Computed values

Q: What does r2SCAN give for Mn2Si [P63/mmc]?
A: The saturation magnetization is 1.86 T and the spin polarisation at the Fermi level is 34 %.